DFT results

| Formula | Symmetry | Method | Remark | Result |
|---|---|---|---|---|
| YMg2Pd9 intermetallic | #166 | r²SCAN | - | unit cell volume (hexagonal axes, Z = 3) 620.6 Å³ |
| magnesium zinc oxide Mg3ZnO4 | #166 | r²SCAN | - | cell volume V (hexagonal axes) 449.7 Å³; number of formula units Z 6 |
| CuAu-type CuInS2 | - | r²SCAN+rVV10 | - | unit cell volume (Z = 1) 83.76 Å³ |
| GdNiGe | P63/mmc | PET-OMat-S (machine-learned potential) | doubtful: it relaxed to a cell whose proportions differ from the given one's by over 8% | volume of the conventional unit cell (Z = 2) 114.8 Å³ |
| NaMn2AsTe | P21/m | r²SCAN+rVV10 | - | unit-cell volume (Z = 2) 239.4 Å³; volume per atom 23.94 Å³ |
| Pd2ZrGa intermetallic | #225 | r²SCAN-L | - | unit cell volume 267.7 Å³; number of atoms in the cell 16; volume per atom 16.73 Å³ |
| CoGeMoSe6 | #1 | r²SCAN+rVV10 | - | unit cell volume 1222 Å³; number of formula units Z 6 |
| SbI2Cl | #44 | r²SCAN+rVV10 | - | unit cell volume 308.0 Å³; number of formula units Z 2 |
| CuAsF5 | P21 | r²SCAN+rVV10 | - | unit cell volume (Z = 10) 948.5 Å³ |
| magnesium titanium fluoride MgTiF6 | #225 | PBEsol | - | conventional cell volume (Z = 4) 455.6 Å³ |
| magnesium iridium phosphide MgIrP | #187 | TM | - | unit-cell volume (Z = 1) 48.37 Å³ |
| Ti2Pt3 | Fmmm | MACE-MPA-0 (machine-learned potential) | - | cell volume V (Z = 4) 320.7 Å³; volume per atom 16.04 Å³ |
| PtPdV6Si2Ge2 | #6 | PET-OMat-S (machine-learned potential) | - | cell volume V 167.9 Å³; number of formula units Z 1 |
| AlB2-type WB2 | P6/mmm | PBEsol | - | unit cell volume 26.05 Å³; number of atoms in the cell 3 |
| Ti3Ru4In intermetallic | #166 | r²SCAN | - | unit cell volume (hexagonal axes) 357.1 Å³; number of formula units Z 3 |
| GeBiSbTe4 | #6 | rev-vdW-DF2 | - | unit cell volume (Z = 2) 447.0 Å³; volume per atom 31.93 Å³ |
| manganese fluoride Mn2F5 | #63 | r²SCAN+U | - | cell volume (Z = 4) 413.8 Å³ |
| LaFeIrGa2 intermetallic | #119 | PBEsol | - | unit cell volume 179.0 Å³; number of formula units Z 2 |
| Sr2HfSnO6 | P4/mmm | PBEsol | - | cell volume (10 atoms) 135.6 Å³; volume per atom 13.56 Å³ |
| potassium thallium lead bromide KTlPb2Br6 | #146 | HSE06 | - | unit cell volume (hexagonal axes) 1177 Å³; number of atoms in the cell 30 |
| lithium silver niobium sulfide LiAg2NbS4 | #111 | PBE0 | - | volume of the conventional unit cell 225.9 Å³; number of formula units Z 1 |
| orthorhombic perovskite CsPbCl3 | - | r²SCAN+rVV10 | - | conventional cell volume 691.2 Å³; number of formula units Z 4 |
| MoRh2Cu | I4/mmm | r²SCAN+SOC | - | unit cell volume (Z = 2) 108.8 Å³ |
| silver iodide AgI | #216 | RPBE | - | cell volume V (8 atoms) 313.4 Å³ |
| Na2SiOTe2 | #4 | r²SCAN | - | conventional cell volume (Z = 2) 316.9 Å³ |
| Mg5Hf3 intermetallic | #139 | r²SCAN | - | volume of the conventional unit cell (16 atoms) 345.7 Å³ |
| barium strontium lead sulfide BaSr2Pb3S6 | #12 | HSE06 | - | conventional cell volume (Z = 2) 673.1 Å³; volume per atom 28.04 Å³ |
| In4GaP3As2 | #160 | N12 | - | volume of the conventional unit cell (hexagonal axes) 752.6 Å³; number of atoms in the cell 30 |
| NbPd2Al intermetallic | #194 | r²SCAN | - | unit cell volume 128.9 Å³; number of formula units Z 2; volume per atom 16.11 Å³ |
| lithium sodium tantalum sulfide Li2NaTaS4 | #111 | r²SCAN | - | unit cell volume (8 atoms) 254.1 Å³; volume per atom 31.76 Å³ |
| Er2CF2 | #164 | PBEsol | - | unit cell volume 71.47 Å³; number of formula units Z 1 |
| SrTaNO2 | #46 | HSE06 | - | unit cell volume 261.1 Å³; number of formula units Z 4 |